According to r²SCAN with HSE06 band edges, the W_Ta defect in trirutile O6Ta2Zn has a no. of unpaired e⁻ (charge +1) of 0.00, a no. of unpaired e⁻ (charge 0) of 1, a no. of unpaired e⁻ (charge -1) of 0.00 and a no. of unpaired e⁻ (charge -2) of 1. According to r²SCAN with HSE06 band edges, the Sb_Ge defect in GeO6SbSc in P4_2nm (remark: further charges may be stable) has a no. of unpaired e⁻ (charge +1) of 0.00 and a no. of unpaired e⁻ (charge 0) of 1. According to r²SCAN with HSE06 band edges, a vanadium-for-germanium substitution in Ca2GeN4Si in I-4 has a no. of unpaired e⁻ (charge +1) of 0.00, a no. of unpaired e⁻ (charge 0) of 1, a no. of unpaired e⁻ (charge -1) of 2, a no. of unpaired e⁻ (charge -2) of 3 and a no. of unpaired e⁻ (charge -3) of 4. According to r²SCAN with HSE06 band edges, the Li_Zn defect in AgO4VZn in I-4 (remark: further charges may be stable) has a no. of unpaired e⁻ (charge 0) of 1 and a no. of unpaired e⁻ (charge -1) of 0.00.